r2SCAN meta-GGA predicts that Cd1 Te2 Zn1 (space group P3m1, no. 156) has a conventional cell volume of 127.3 Å³ and a number of atoms in the cell of 4.